Calculated properties

compound; symmetry; method; ΔH_f [eV/atom]
K3WCl2F6; P-3m1, trigonal; r2SCAN+U; -2.7
MnGe2Cl6; C2/m, monoclinic; r2SCAN+U+rVV10; -1.1
Pm6TcO12; R-3, rhombohedral; r²SCAN; -3.3
CsRbGa2Br8; R-3, rhombohedral; r2SCAN+rVV10; -1.4